Calculated properties

Formula, Space group, Case, Method, Remark, Result, experiment
Pt2AuCu, P4/mmm, -, r2SCAN-L, -, energy of formation -0.02 eV per atom, -
Sb2Te3 (antimony telluride), P-3m1, (0001) surface plane, r2SCAN+rVV10, -, surface energy 0.15 J/m², -
YbAgS2, I41/amd, -, DFT-r2SCAN, -, energy of formation -1.38 eV per atom, -
RuO(PO4), C2/c, for T = 600 K, DFT-r2SCAN, -, median speed (heat carriers along the worst direction) 2.0 km/s; median lifetime (heat carriers along the worst direction) 1.9 ps, -
YBiTeO6, P-31c, holes in the valence band, HSE06 + SOC, -, Seebeck coefficient at 900 K (doping 1e+18 per cm³) 603 μV/K; Seebeck coefficient at 900 K (doping 1e+19 per cm³) 406 μV/K; Seebeck coefficient at 900 K (doping 1e+20 per cm³) 228 μV/K; Seebeck coefficient at 900 K (doping 1e+21 per cm³) 104 μV/K, -
Cs3LuBrCl5, P1, -, DFT-PBEsol, -, energy of formation -2.17 eV per atom, -
Cs3CeY2Te6, C2/m, -, DFT-HSE06, -, calculated band gap 2.02 eV, -
hexagonal close-packed argon, -, -, OFR2, -, mean electron mass 0.62 electron masses, "Ar (solid, Fm-3m): electron mass = 0.45 m_e (from Wannier series of CH3I impurity, impurity exciton spectra)"
Na2LuMoO4(PO4), Ibca, -, DFT-r2SCAN, -, mean electron mass 4.50 electron masses, -
MgNb4O10, P1, "Zr-for-Nb substitution (site 4 of 4), substitution level 1/8", WC, -, calculated widest gap near the Fermi level 2.192 eV; calculated gap between filled and empty levels 0.000 eV, -
TeSeO4, Cc, Sn-for-Te substitution, r2SCAN with HSE06 band edges, further charges may be stable, transition level above valence band (0/-2) 2.51 eV; transition level below conduction band (0/-2) 1.68 eV, -
LaPt2Zn9, I41/amd, -, DFT-r2SCAN, -, mean Bader basin volume (La) 22.5 Å³; mean Bader basin volume (Pt) 21.7 Å³; mean Bader basin volume (Zn) 14.1 Å³, -